| Compound | Symmetry | Functional | Reflectance (450 nm) [%] | Reflectance (550 nm) [%] | Reflectance (633 nm) [%] | Reflectance (650 nm) [%] |
|---|---|---|---|---|---|---|
| In₅Al | P4/mmm | r2SCAN | 92 | 92 | 92 | 92 |
| ZrTc₂ | P6₃/mmc | r2SCAN | 61 | 62 | 67 | 68 |
| Ba₂Ni₃Si₅ | Ibam | r2SCAN | 40 | 43 | 43 | 44 |
| DyRu₂Ge₂ | I4/mmm | r2SCAN | 41 | 44 | 47 | 47 |
| BaCaGa2Al2 | P-3m1 | r2SCAN | 40 | 32 | 46 | 47 |
| YRhPdZn | F-43m | r2SCAN | 47 | 54 | 59 | 59 |
| MgIrAl2 | Cmcm | r2SCAN | 46 | 60 | 65 | 65 |
| La₆RhIrIn₂ | R3̄ | r2SCAN | 49 | 55 | 57 | 57 |